Calculated properties

RhGaPdO<sub>6</sub> (space group P4<sub>2</sub>nm) | r2SCAN shifted to the HSE06 gap | theoretical onset above band gap: 0.04 eV | onset of direct absorption at 10 per μm: 1.35 eV | direct absorption at 589 nm: 43 per μm | efficiency of an ideal solar cell 0.5 μm thick by direct absorption: 32.3 %
SnCrKS<sub>4</sub> (space group Pm) | r2SCAN shifted to the HSE06 gap | theoretical onset above band gap: 0.61 eV | onset of direct absorption at 10 per μm: 3.06 eV | direct absorption at 589 nm: 0.00 per μm | efficiency of an ideal solar cell 0.5 μm thick by direct absorption: 7.9 %
K2Cd2OSe2 (space group C2/m) | r2SCAN+rVV10 shifted to the HSE06 gap | theoretical onset above band gap: 0.07 eV | onset of direct absorption at 10 per μm: 3.40 eV | direct absorption at 589 nm: 0.00 per μm | efficiency of an ideal solar cell 0.5 μm thick by direct absorption: 13.1 %
ZrH<sub>2</sub>Se (space group R3m) | r2SCAN shifted to the HSE06 gap | theoretical onset above band gap: 0.19 eV | onset of direct absorption at 10 per μm: 1.19 eV | direct absorption at 589 nm: 25 per μm | efficiency of an ideal solar cell 0.5 μm thick by direct absorption: 25.3 %